DFT results

Co₃Cr₄(PO₄)₆ (P1̄, no. 2) was studied in r2SCAN+U shifted to the HSE06 gap, where its long-wavelength limit of the optical refractive index n_∞ equals 1.82, its ε_∞ equals 3.30, its index of refraction at 589 nm equals 1.85, its long-wavelength Δn equals 0.042, its birefringence value (Δn) at λ = 589 nm equals 0.046 and its V-number equals 37.